First-principles data

With r²SCAN, we obtain for CaIn₂LaPd₄ in P6̄m2, hexagonal a volume of the conventional unit cell (Z = 1) of 171.0 Å³ and a volume per atom of 21.37 Å³.
With r2SCAN+U, we obtain for F₁₁Mo₂Y in Ibam, orthorhombic a volume of the conventional unit cell of 774.5 Å³ and a number of atoms in the cell of 56.
With MACE-MPA-0 (machine-learned potential), we obtain for lacunar spinel GaMo₄S₈ in F4̄3m, cubic a volume of the conventional unit cell (Z = 4) of 951.2 Å³ and a volume per atom of 18.29 Å³.
Calculations on erbium stannate (Er₂Sn₂O₇) in Fd3̄m, cubic with r²SCAN yield a volume of the conventional unit cell of 1101 Å³ and a number of formula units Z of 8.